{"formula": "N1 Nb1 O3 Zr1", "sg": "P21", "xc": "r2SCANh", "unit-cell volume [Å³]": 135.0, "number of formula units Z": 2}
{"formula": "Ba2Pd2SeS3", "sg": "P-1", "xc": "MACE-MPA-0+D3(BJ) (machine-learned potential)", "cell volume [Å³]": 405.5, "number of formula units Z": 2}
{"formula": "magnesium tungsten oxide Mg3WO6", "sg": "Pa-3", "xc": "r2SCAN", "cell volume V (Z = 8) [Å³]": 947.2}
{"formula": "CsLi3Br4", "sg": "Pm-3m", "xc": "PBEsol", "unit cell volume [Å³]": 248.5, "number of atoms in the cell": 8}